We ran DFT (r2SCAN) on K2TlCuF6 (Fm-3m) and found that its energy above hull is 95 meV/atom, its cohesive energy is 3.62 eV/atom, its states at Fermi level is 0.04 per eV per atom, its unenhanced Sommerfeld coefficient is 1.0 mJ/(mol K²), its density is 4.72 g/cm³ and its formation energy with spin-orbit coupling is -2.311 eV/atom.

We ran DFT (r2SCAN) on Mn5Mo5Si6 (Amm2) and found that its energy above hull is 3 meV/atom, its cohesive energy is 4.91 eV/atom, its states at Fermi level is 0.52 per eV per atom, its unenhanced Sommerfeld coefficient is 19.7 mJ/(mol K²) and its density is 7.27 g/cm³.